Formula	Symmetry	Theory	Result
orthorhombic Cu₂ZnSiTe₄	Pna2₁	DFT-HSE06	cell volume (32 atoms) 863.4 Å³
orthorhombic Si₄Ge₃Sn	Amm2	mBEEF	cell volume 360.8 Å³; number of formula units Z 2; volume per atom 22.55 Å³
triclinic MnBiAsO₅	P1̄	DFT-HSE06	cell volume 225.7 Å³; number of formula units Z 2
tetragonal TiSiC₂	P4̄m2	DFT-PBEsol	cell volume (4 atoms) 46.53 Å³
triclinic Ta₂MoO₇	P1	r²SCAN+U+rVV10	cell volume (Z = 2) 235.8 Å³
B19 TiPd	-	DFT-PBE	cell volume 62.96 Å³; number of formula units Z 2
triclinic CaEuMg₄Cu₄	P1̄	PET-OMat-S (machine-learned potential)	cell volume (10 atoms) 217.5 Å³
tetragonal PbTe₂	I4/mcm	r²SCAN+rVV10	cell volume (12 atoms) 396.4 Å³; volume per atom 33.03 Å³
tetragonal Ti₅In₂Sb	I4/mmm	r²SCAN+rVV10	cell volume (16 atoms) 289.9 Å³
CsCl-type LaAg	-	HSEsol	cell volume 54.38 Å³; number of formula units Z 1
orthorhombic Cu₂ZnSnSe₂S₂	Pmn2₁	DFT-r2SCAN	cell volume 342.5 Å³; number of atoms in the cell 16; volume per atom 21.41 Å³
monoclinic Sr₃Mg₂In₄	C2/m	DFT-r2SCAN	cell volume 558.9 Å³; number of atoms in the cell 18